Calculated properties

Ag₂In₂Te₃Se in C2, #5 by r2SCAN+rVV10 -> single-crystal elastic constant C11 64.1 GPa, single-crystal elastic constant C12 41.0 GPa, single-crystal elastic constant C13 33.9 GPa, single-crystal elastic constant C22 57.8 GPa, single-crystal elastic constant C23 41.5 GPa, single-crystal elastic constant C33 62.9 GPa
SrAu3Ge3 in P21/m by r²SCAN -> electron occupation of the 5d subshell per gold atom 9.6, gold 5d band centre (filled states only, Fermi level at zero) -4.98 eV, electron occupation of the 4s subshell per germanium atom 1.7, germanium 4s band centre (filled states only, Fermi level at zero) -8.26 eV, electron occupation of the 4p subshell per germanium atom 2.9, germanium 4p band centre (filled states only, Fermi level at zero) -3.06 eV
palladium(100)/Ca₂PI(101̄4) interface by r2SCAN+rVV10 (remark: this method failed a lab check: work of separation) -> ideal work of separation (W_sep) 2.00 J/m²
B₂S₂O₉ in C2, #5, n-type carriers by r2SCAN + SOC -> (S²σ/τ)_max at T = 300 K 3.3 ×10¹⁰ W/(m K² s), (S²σ/τ)_max at T = 600 K 8.9 ×10¹⁰ W/(m K² s), (S²σ/τ)_max at T = 900 K 15 ×10¹⁰ W/(m K² s)
BaPd₄Sn₂ in I4/mcm, #140 by r²SCAN -> Bader partial charge averaged over Ba sites 1.27 e, Bader partial charge averaged over Pd sites -0.53 e, Bader partial charge averaged over Sn sites 0.42 e
Ba₂HfP₂N₆ in R3̄m, #166 by r²SCAN -> electron occupation of the 2p subshell per nitrogen atom 4.3, centroid of the occupied N 2p PDOS (E_VBM = 0) -3.19 eV
Ba3CaPb2 in Ibam by r²SCAN -> shortest Ca–Pb distance 3.31 Å, shortest Ba–Pb distance 3.48 Å
CaK₂Se₂ in P3̄m1, #164, +0.8% biaxial strain in the (10-10) plane by HSE06 -> effective mass of electrons 0.27 m_0